DFT results

## Ag₄NiRh (space group Pmmm, no. 47), keeping the RhPdAg₄ lattice
optB86b-vdW results
remark: doubtful
spin polarisation near the Fermi level: -20.48 %

## Ni₄Pt₄CoFe (space group P4mm, no. 99), (110) face, film 3.8 angstroms in thickness
PBEsol results
remark: doubtful
spin polarisation near the Fermi level: -55.38 %

## AlCu₄Ni₂ (space group R3m, no. 160), -0.8% (0001) biaxial strain
HSE03 results
remark: doubtful
spin polarisation near the Fermi level: -14.92 %